Calculated properties

Q: What does r²SCAN give for Zn₂Ca₃Ge₃ in Cmcm?
A: The unit cell volume is 687.0 Å³ and the number of atoms in the cell is 32.